First-principles data

Within r2SCAN+rVV10, C16H15N3O6 (P1, no. 1) is found to have an electron mass (at 4° from a) of 4.1 m_e and an electron mass (at 8° from the normal to the ac plane) of 36 m_e.

AlPtV6 (Pm-3, no. 200) was studied in r2SCAN, where its bulk modulus equals 178 GPa.

HLaRuSn(001) (Pnma, no. 62) was studied in r2SCAN, where its adsorption energy of whole N2 in r2SCAN equals -0.25 eV.

Within r2SCAN, against HSE06's band edges, a C interstitial defect (C_i) in Ga4GeSb2Se (I-42m, no. 121) is found to have a defect's donor level, below the conduction-band bottom of 0.38 eV and a defect's deepest level, from the nearer band edge of 0.28 eV.

Ag7F12Sc (R-3, no. 148) was studied in r2SCAN, where its rms displacement at 298 K (Ag, c) equals 0.157 Å, its rms displacement at 298 K (Ag, perpendicular to c) equals 0.142 Å, its rms displacement at 298 K (Sc, c) equals 0.126 Å, its rms displacement at 298 K (Sc, perpendicular to c) equals 0.117 Å, its rms displacement at 298 K (F, c) equals 0.183 Å and its rms displacement at 298 K (F, perpendicular to c) equals 0.179 Å.

SSeV (Cm, no. 8) was studied in r2SCAN+D3(BJ), where its largest spin moment on one atom equals 1.066 μB.

Within r2SCAN, ZrMoN2 (Pnma) (remark: metallic, and in good metals electrons carry most of the heat) is found to have a bulk over shear modulus of 1.82, a longitudinal sound speed of 7.90 km/s, a transverse sound speed of 4.45 km/s, a mean sound speed of 4.95 km/s, a Debye temperature of 662 K and a minimum lattice thermal conductivity of 1.9 W/(m K).

Bi3Th5 (P6_3/mcm, no. 193) was studied in r2SCAN+rVV10, where its field gradient Vzz (Bi) equals 11.3 ×10²¹ V/m², its field gradient's asymmetry (Bi) equals 0.99, its quadrupole coupling size (Bi) equals 115 MHz and its highest NQR line (Bi) equals 17.6 MHz.

Within r2SCAN, AuGa3La3 (C2/m, no. 12) is found to have a volume of 26.2 Å³/atom.

Within r2SCAN+rVV10, Cl6KRbTh (P-31c, no. 163) is found to have a calculated least direct gap of 5.30 eV and a calculated band gap with spin-orbit coupling of 5.23 eV.

Rh2FeIn (P4/mmm) was studied in r2SCAN, where its states at the Fermi level equals 0.35 per eV per atom.

Within HSE06, In on Cd's site in BeCdSn2As4 (I-4) (remark: further charges may be stable) is found to have a transition level above valence band (+1/0) of 0.83 eV and a transition level below conduction band (+1/0) of 0.00 eV.